First-principles data

[r2SCAN] VNbC2 in R-3m: volume of the conventional unit cell (hexagonal axes, Z = 3) = 121.5 Å³
[HSE06] B2 AuMg in Pm-3m: unit-cell volume = 35.38 Å³, number of atoms in the cell = 2, volume per atom = 17.69 Å³
[HSE06] ZrI3 in Pmmn: unit cell volume (16 atoms) = 733.9 Å³
[LDA] TiAuZnIn in F-43m, No. 216: cell volume = 264.8 Å³, number of formula units Z = 4